| compound | symmetry | method | resistivity times mean free path along worst axis [×10⁻¹⁶ Ω m²] |
|---|---|---|---|
| HfZr6Bi2 | P-62m | DFT-r2SCAN | 60.9 |